Q: What does r2SCAN give for Ca₄In₂N in I4₁/amd?
A: The total spin moment per formula unit is 0.00 μB.

Task: estimate the PBE result for FeCoPdNi in P4mm (remark: another spin order may be lower).
Answer: total magnetic moment per formula unit 5.53 μB

Q: What does r2SCAN+rVV10 give for Rb₂AgU₂S₆ in C2/m?
A: The magnetic moment is 3.00 μB per formula unit.

Q: What does PBE give for CsCr2NS2 in P4/mmm?
A: The total spin moment is 0.00 μB per formula unit.

Task: estimate the r2SCAN result for Cd₂PCl in I4̄2d.
Answer: magnetic moment per formula unit 0.00 μB

Task: estimate the N12 result for YFeF₆ in Fm3̄m (remark: other calculations of this phase find no net moment).
Answer: net magnetic moment 5.00 μB/formula unit

Q: What does r2SCAN give for MgNiN in P4/mmm (remark: doubtful; other calculations of this phase find no net moment)?
A: The net moment per formula unit is 0.80 μB.

Q: What does r2SCAN+U give for pyrochlore cerium(III) zirconate?
A: The total magnetic moment is 2.00 μB per formula unit.

Q: What does r2SCAN give for LiAl₅O₂N₄ in Pmc2₁?
A: The magnetic moment is 0.00 μB per formula unit.

Task: estimate the SCAN result for CuRh2O4 in Fd-3m.
Answer: magnetic moment 1.02 μB per formula unit

Q: What does PBE0 give for Ba₈RuTa₁₅O₄₈ in P312 (remark: the magnetic order is undecided)?
A: The magnetic moment is 3.00 μB per formula unit.

Q: What does HSE06 give for LiNiSbO₄ in Imma?
A: The total magnetic moment per formula unit is 0.00 μB.

Q: What does PBEsol give for Ni₃Pt₃Al₂ in Fmmm (remark: another spin order may be lower)?
A: The total magnetic moment per formula unit is 1.05 μB.

Task: estimate the HSE06+D3 result for PdPtBr₄ in P2/c.
Answer: total magnetic moment 0.00 μB per formula unit

Q: What does PBEsol give for Ge3TeSe2 in P-3m1?
A: The total magnetic moment is 0.00 μB/formula unit.

Q: What does vdW-DF2 give for RuCo₄Si₅ in Cmmm (remark: another spin order may be lower)?
A: The net magnetic moment is 1.99 μB/formula unit.